At the r²SCAN level, InAlN<sub>2</sub> (space group Pmc2<sub>1</sub>, No. 26) shows a density-of-states mass of the electrons of 0.20 mₑ, a density-of-states mass of the holes of 1.99 mₑ, an electrons' least distance to the next band, among the states near their edge of 2.48 eV, an electron mass in the lightest direction of 0.21 mₑ, an electron mass in the heaviest direction of 0.22 mₑ and a distance from the electrons' edge to the other spin's of 0.00 eV.
According to r²SCAN, AgPN<sub>2</sub> (space group I-42d, No. 122) has a static dielectric constant of 11.
According to r2SCAN+rVV10 with HSE06 band edges, the P4/nmm LaOF (100)/Pn-3m Cu<sub>2</sub>O (110) heterointerface has a valence offset (film less substrate) of -2.11 eV and a conduction offset (film less substrate) of 2.33 eV.
At the r²SCAN level, V<sub>5</sub>W<sub>5</sub>Si<sub>6</sub> (space group Cm, No. 8) shows an elastic constant (C11) of 460 GPa, an elastic constant (C12) of 144 GPa, an elastic constant (C13) of 156 GPa, an elastic constant (C22) of 405 GPa, an elastic constant (C23) of 145 GPa and an elastic constant (C33) of 459 GPa.
According to r2SCAN+rVV10, non-crystalline Se-Ge-Ga (20 at.% Ge and 15 at.% Ga, balance Se) (remark: a learned potential made the glass) has a mean Born charge (Ga) of 2.40 e, a mean Born charge (Ge) of 2.45 e and a mean Born charge (Se) of -1.31 e.
According to r2SCAN+U+rVV10, Mn<sub>3</sub>Ge<sub>5</sub>Br<sub>16</sub> (space group Cm, No. 8) has an other spins edge below the valence band top of 0.00 eV and an other spins edge above the conduction band bottom of 0.00 eV.
According to r2SCAN with spin–orbit coupling, Ti<sub>2</sub>VFe (space group P4/mmm, No. 123) has an orbital moments (spins along c, V) of -0.020 μB, an orbital moments (spins along a, V) of -0.019 μB and an orbital moments (spins along a, Fe) of 0.003 μB.
At the r2SCAN+rVV10 level, AgSn2SbTe4 (space group P2/m) shows an elastic constant (C46) of 11.1 GPa.